DFT results

CsPbInBr6 (P312) was studied in r2SCAN+rVV10, where its unit cell volume (Z = 1) equals 369.1 Å³.
Within DFT (r2SCAN), Cr2CuKSe4 (C2) is found to have a conventional cell volume (16 atoms) of 333.4 Å³ and a volume per atom of 20.84 Å³.
Ca2SSe (I-42d) was studied in DFT-PBEsol, where its volume of the conventional unit cell equals 516.5 Å³ and its number of formula units Z equals 4.
Within SevenNet-l3i5 (machine-learned potential), CaSr4O5 (I4/m) is found to have a volume of the unit cell of 339.1 Å³ and a number of formula units Z of 2.
BaB2O3F2 (P31m) was studied in hybrid DFT (HSE06), where its volume of the unit cell (8 atoms) equals 88.08 Å³ and its volume per atom equals 11.01 Å³.
Ni2PrSb2 (P4/nmm) was studied in DFT (r2SCAN), where its conventional cell volume equals 199.3 Å³ and its number of atoms in the cell equals 10.
Re3TaS4Se4 (P3m1) was studied in HSE06+D3(BJ) (remark: doubtful), where its unit cell volume equals 219.2 Å³, its number of atoms in the cell equals 12 and its volume per atom equals 18.27 Å³.
CoFe2Si (R-3m) was studied in DFT (r2SCAN), where its volume of the unit cell (hexagonal axes, Z = 6) equals 259.9 Å³.
Within rVV10, Ga2B4N5As (P3m1) is found to have a conventional cell volume of 131.2 Å³, a number of atoms in the cell of 12 and a volume per atom of 10.94 Å³.
Within DFT (r2SCAN), Fe2LaBaO6 (Fm-3m) (remark: doubtful) is found to have a conventional cell volume (40 atoms) of 479.1 Å³.
Mg5Au4Bi (P4/mmm) was studied in DFT (r2SCAN), where its conventional cell volume (10 atoms) equals 193.4 Å³.
Hg2CdS3 (P3m1) was studied in LAK, where its volume of the conventional unit cell (6 atoms) equals 163.7 Å³.